Calculated properties

Pd2Pt3Al2 (C2/m) by r²SCAN -> states at the Fermi level 0.47 per eV per atom
Bi2SnGa (P4/mmm, no. 123) by r2SCAN+rVV10 -> states at the Fermi level 0.52 per eV per atom
MoLa2C2 (P4_2/mnm, no. 136) by r²SCAN -> states at the Fermi level 0.49 per eV per atom
Pt12FeMg3 (P4/mmm, no. 123) by r²SCAN -> states at the Fermi level 0.82 per eV per atom
GaZn4Ba5 (P4/mmm, no. 123) by r²SCAN -> states at the Fermi level 0.67 per eV per atom
PtNiY2 (Pmn2_1, no. 31) by r²SCAN -> states at the Fermi level 0.66 per eV per atom
In2Au3Pd2 (C2/m, no. 12) by r²SCAN -> states at the Fermi level 0.28 per eV per atom
Fe3ZrGe2 (P6_3/mmc, no. 194) by r²SCAN -> states at the Fermi level 0.58 per eV per atom
CuPtPa (P6_3/mmc, no. 194) by r²SCAN -> states at the Fermi level 0.62 per eV per atom
GaZn3Sr3 (C2/m, no. 12) by r²SCAN -> states at the Fermi level 0.65 per eV per atom
In4Rh5Ti (P4/mmm, no. 123) by r²SCAN -> states at the Fermi level 0.47 per eV per atom
B2 ZnEr by r²SCAN -> states at the Fermi level 0.85 per eV per atom